DFT results

r2SCAN with HSE06 band edges run on ordered Mg0.25Zn0.75Se [P-43m], selenium self-interstitial, under the most favorable growth conditions for the defect (remark: further charges may be stable) finished: formation energy at the VBM for charge state +2 = 1.21 eV, formation energy at the VBM for charge state +1 = 1.61 eV, formation energy at the VBM for charge state 0 = 2.00 eV, formation energy at the VBM for charge state -1 = 4.93 eV, formation energy at the VBM for charge state -2 = 7.71 eV
r2SCAN with HSE06 band edges run on Al11O15N [P1], carbon replacing oxygen, Wyckoff position 1a at (0.78, 0.74, 0.99), chemical potentials most favourable to the defect finished: formation energy at the VBM for charge state +4 = -2.71 eV, formation energy at the VBM for charge state +3 = -0.34 eV, formation energy at the VBM for charge state +1 = 1.95 eV, formation energy at the VBM for charge state 0 = 4.28 eV, formation energy at the VBM for charge state -1 = 6.83 eV, formation energy at the VBM for charge state -2 = 10.65 eV